First-principles data

Crystal	Symmetry	Method	E_inv (r2SCAN, negative for inverted bands) [eV]
GeTeSe	#11	r2SCAN with spin-orbit coupling	-0.85